| formula | symmetry | functional | result |
|---|---|---|---|
| CoNiAg4 | P4/mmm, No. 123 | EAM (force field) | conventional cell volume (Z = 1) 91.92 Å³ |
| LiCuGa2Se4 | I-42m, No. 121 | DFT (r2SCAN) | conventional cell volume (16 atoms) 356.7 Å³; volume per atom 22.29 Å³ |
| TiPtGe | P-62m | r²SCAN-L | conventional cell volume 142.9 Å³; number of formula units Z 3; volume per atom 15.87 Å³ |
| monoclinic Ba2BiSbO6 | - | SevenNet-l3i5 (machine-learned potential) | conventional cell volume 325.0 Å³; number of atoms in the cell 20 |
| Ag3BiRu2(SO4)6 | P-1, No. 2 | DFT (r2SCAN) | conventional cell volume (Z = 1) 482.8 Å³ |
| AuGe2 | Fm-3m, No. 225 | DFT-PBEsol | conventional cell volume 239.3 Å³; number of atoms in the cell 12; volume per atom 19.94 Å³ |
| NiFe6Ge6 | Immm, No. 71 | DFT-PBEsol | conventional cell volume (Z = 2) 332.9 Å³; volume per atom 12.81 Å³ |
| Ba2SrBi6Ta6O27 | Immm, No. 71 | DFT (r2SCAN) | conventional cell volume 1146 Å³; number of atoms in the cell 84 |
| CoPt2Cu | Pmmm, No. 47 | HISS | conventional cell volume (4 atoms) 55.44 Å³ |
| Sr2SnTiO6 | I4/m, No. 87 | DFT-PBE | conventional cell volume 258.9 Å³; number of formula units Z 2 |
| LiCaCuAl | F-43m, No. 216 | DFT-PBEsol | conventional cell volume (Z = 4) 281.9 Å³ |
| ordered Sn0.5Ge0.5O | P21, No. 4 | vdW-DF3-opt2 | conventional cell volume (8 atoms) 141.0 Å³ |
| ordered Cd0.5Zn0.5S0.5Se0.5 | R3m, No. 160 | r²SCAN+SOC | conventional cell volume (hexagonal axes, 12 atoms) 288.1 Å³; volume per atom 24.01 Å³ |
| LaCo2Ga5 | Immm, No. 71 | DFT (r2SCAN) | conventional cell volume (16 atoms) 268.9 Å³ |
| FePtSb | P-62m, No. 189 | DFT-PBE | conventional cell volume 153.9 Å³; number of formula units Z 3; volume per atom 17.10 Å³ |
| Na5Tm4Si4O16F | I-4 | r²SCAN+rVV10 | conventional cell volume (60 atoms) 690.0 Å³ |
| Mg4CdTe5 | R3m, No. 160 | PET-MAD-S 1.6 (machine-learned potential) | conventional cell volume (hexagonal axes) 1021 Å³; number of formula units Z 3 |
| Na2LiRhH4 | Cmcm, No. 63 | DFT (r2SCAN) | conventional cell volume 385.0 Å³; number of formula units Z 4 |
| Bi2O3 | Fdd2, No. 43 | DFT (r2SCAN) | conventional cell volume 708.4 Å³; number of formula units Z 8; volume per atom 17.71 Å³ |
| SrInPb | Pnma, No. 62 | DFT-PBEsol | conventional cell volume 370.6 Å³; number of formula units Z 4; volume per atom 30.88 Å³ |
| Er2NiSn6 | Cmmm | DFT (r2SCAN) | conventional cell volume (Z = 2) 430.6 Å³ |
| Nb6PtGa | Pm-3, No. 200 | DFT (r2SCAN) | conventional cell volume (Z = 1) 137.9 Å³ |
| Sc6Ti20WC26 | Imm2, No. 44 | DFT (r2SCAN) | conventional cell volume (106 atoms) 1144 Å³; volume per atom 10.79 Å³ |
| Al2O3 | P-4m2 | AM05+U | conventional cell volume (Z = 1) 51.23 Å³ |